Q: What does GGA-PBEsol give for cubic LiZnN (space group F-43m, cubic) ((111)-plane biaxial strain: -1.5%)?
A: The frequency of the lowest Γ-point optical mode (negative values denote imaginary frequencies) is 332.2 cm⁻¹, the average κL at room temperature is 16.33 W/m·K, the κL perpendicular to c at room temperature is 16.67 W/m·K, the lattice thermal conductivity κL along c at room temperature is 15.65 W/m·K and the isotropic average of the lattice thermal conductivity tensor at room temperature in the absence of isotopic disorder is 19.25 W/m·K.